First-principles data

Within TM, tetragonal PtZrGe₂ (#129) is found to have a unit cell volume of 135.2 Å³ and a number of atoms in the cell of 8.

tetragonal Zn₂ZrMg (#123) was studied in hybrid DFT (HSE06), where its unit cell volume (4 atoms) equals 72.52 Å³.

wurtzite LiBr (P63mc) was studied in DFT (r2SCAN), where its unit cell volume equals 100.2 Å³ and its number of atoms in the cell equals 4.

Within DFT-PBEsol, tetragonal Zr₂SnPbO₆ (#123) is found to have a unit cell volume (Z = 1) of 141.6 Å³.

tetragonal Cu₃Ti₂ (#129) was studied in SevenNet-0 (machine-learned potential), where its unit cell volume equals 138.2 Å³, its number of formula units Z equals 2 and its volume per atom equals 13.82 Å³.

Within DFT-PBEsol, cubic RaBa₃F₈ (#221) is found to have a unit cell volume of 236.7 Å³ and a number of formula units Z of 1.

Within DFT (r2SCAN), orthorhombic Cd₇S₄Se₃ (#44) is found to have a unit cell volume of 750.6 Å³ and a number of atoms in the cell of 28.

rhombohedral AlGaAsSb (#160) was studied in PET-OMAD-S (machine-learned potential), where its unit cell volume (hexagonal axes) equals 311.2 Å³ and its number of formula units Z equals 3.